crystal, symmetry, theory, formation energy from the elements [eV atom⁻¹]
Sr2Rh6P5, I4/mmm, DFT-r2SCAN, -1.0